According to DFT-r2SCAN, Pt substituting for Cu in L12 AuCu3 (Pm-3m) (1 in 24) has an average DOS within approximately ±0.4 eV of the Fermi level of 0.280 states/eV per atom.